Simulation summary

| crystal | symmetry | method | result |
|---|---|---|---|
| tetragonal Fe2NiP (iron nickel phosphide) | I-4 | r2SCAN | minimum Ni–P interatomic distance 2.21 Å; minimum Fe–P interatomic distance 2.29 Å |
| orthorhombic Sr2PbF6 (strontium lead fluoride) | Immm | r2SCAN | mass per unit volume 5.525 g/cm³; avg. NN distance r_NN 2.516 Å; unit cell dimension a 4.128 Å; length of lattice vector b 5.841 Å; c 12.38 Å; mean Sr–neighbor distance (8 nearest neighbors) 2.515 Å |
| CsRbSiTeSeS | C2/m | r2SCAN+rVV10 | electron effective mass along a direction 11° from [101] 0.87 mₑ; b-axis electron effective mass 1.1 mₑ; electron effective mass along a direction 11° from [10−1] 2.2 mₑ |
| In3VO7 | Cmcm | r2SCAN | splitting of the top two valence bands 0.00 eV |